{"formula": "Cl₂NbS₄Tl₅", "sg": "Amm2", "xc": "r2SCAN+rVV10", "average volume of thallium atoms by Bader partitioning [Å³]": 31.7, "average volume of niobium atoms by Bader partitioning [Å³]": 14.3, "average volume of sulfur atoms by Bader partitioning [Å³]": 30.9, "average volume of chlorine atoms by Bader partitioning [Å³]": 32.3}
{"formula": "CoGaRuV", "sg": "P4mm", "xc": "PBEsol", "C12 [GPa]": 220.1, "C13 [GPa]": 136.5, "C33 [GPa]": 229.7, "C44 [GPa]": 102.9, "largest on-site spin moment [μ_B]": 0.629, "Poisson's ratio (Voigt–Reuss–Hill average)": 0.321}
{"formula": "Sr2BiPoO6", "sg": "P21/c", "xc": "r2SCAN", "real permittivity ε′ at 633 nm": 3.7, "imaginary dielectric function ε2(633 nm)": 0.22}
{"formula": "AlTa₅", "sg": "Cmmm", "xc": "optB88-vdW", "mean density of states in a window of roughly ±0.2 eV centred on EF [states/eV per atom]": 0.930}
{"formula": "MoO₄Sc", "sg": "Pbcn", "case": "evaluated at temperature T = 300 K", "xc": "r2SCAN+U", "κph [W m-1 K-1]": 6.5, "κL (isotopically pure) [W m-1 K-1]": 6.6, "lattice thermal conductivity including grain-boundary scattering (100 nm grains) [W m-1 K-1]": 4.8, "thermal diffusivity of the lattice [mm²/s]": 2.4, "volumetric specific heat at constant volume [MJ/(m³ K)]": 2.73, "heat-capacity-weighted anharmonic linewidth (% of frequency)": 2.2}
{"formula": "CuRh₃Zr₄", "sg": "Pmmm", "xc": "r2SCAN", "real permittivity ε′ at 633 nm": -8.0, "imaginary dielectric function ε2(633 nm)": 12}
{"formula": "Bi₂FeHf₂Ni", "sg": "I4̄2d", "case": "evaluated at temperature T = 600 K", "xc": "r2SCAN", "median phonon mean free path for heat conduction [nm]": 22, "median group speed of heat-conducting phonon modes [km/s]": 2.1, "median τ of heat-carrying phonons [ps]": 9.0}
{"formula": "C₁₀H₁₀N₆", "sg": "P1̄", "xc": "r2SCAN+rVV10", "average volume of carbon atoms by Bader partitioning [Å³]": 10.7, "average volume of hydrogen atoms by Bader partitioning [Å³]": 6.1, "average volume of nitrogen atoms by Bader partitioning [Å³]": 12.6}